Simulation summary

crystal, space group, system, method, remark, mean electron effective mass [m_e]
W2MoTe4Se2, "P3m1, no. 156", -, r²SCAN+rVV10, -, 0.68
CaTaNO2, "P4mm, no. 99", -, HISS+SOC, -, 0.58
C4O2Se4, "P21/c, no. 14", -, SCAN, -, 2.47
C4H6N4O3S2, "P-1, no. 2", -, r²SCAN+D3(BJ), -, 2.93
CaSc2VO6 (calcium scandium vanadium oxide), "P1, no. 1", -, r²SCAN+U, -, 13.00
K3TiO3(NH2), P-1, -, DFT (r2SCAN), -, 0.57
ordered Hg0.5Zn0.5O, "R-3m, no. 166", (10-10) plane strained biaxially by -0.8%, DFT (r2SCAN), doubtful: a label or description may not fit the structure that was computed, 0.38
MnV2Se4 (manganese vanadium selenide), "C2/m, no. 12", -, DFT (r2SCAN), -, 4.40
Au2CdSiSeTe3, "Cm, no. 8", -, BEEF-vdW, doubtful: the gap is so narrow that the bands may be inverted, 0.08
K2TlInCl8 (potassium thallium indium chloride), "I-4, no. 82", -, r²SCAN+rVV10, -, 1.04
CsBiVCl6 (cesium bismuth vanadium chloride), "P312, no. 149", -, r²SCAN+U+rVV10, -, 5.20
BaHfGe2O7, C2, -, DFT (r2SCAN), -, 0.45
ScSeS, "P-1, no. 2", -, DFT (r2SCAN), -, 0.52
ordered Sc2S0.5Se0.5Te2, "Cm, no. 8", -, HSE06+D3(BJ), doubtful, 0.53
ordered Ga0.5Al0.5S, "C2/c, no. 15", -, r²SCAN+rVV10, -, 0.52
K2CaMgAs2 (potassium calcium magnesium arsenide), "P-4m2, no. 115", -, r²SCAN+rVV10, -, 0.21
ordered Zr1.5Ti0.5N2O, "Amm2, no. 38", -, DFT (LDA), doubtful, 0.31
Ga4Se3S, P63mc, -, rev-vdW-DF2, -, 0.14
nickel trifluoride (NiF3), "C2, no. 5", -, r²SCAN+U, -, 2.50
B3 beryllium telluride, -, (111) plane strained biaxially by -0.8%, mBJ, -, 0.39
Cs2ZnSnTe4, I-42m, -, DFT (PBEsol), -, 0.36
Ba5Fe4S11, Pmn21, -, r²SCAN+rVV10, -, 11.00
CsRb2K2P4 (cesium rubidium potassium phosphide), "C2/m, no. 12", -, r²SCAN+rVV10, -, 0.89
C22H38F6MnN8O4P, "P-1, no. 2", -, r²SCAN+rVV10, -, 41.00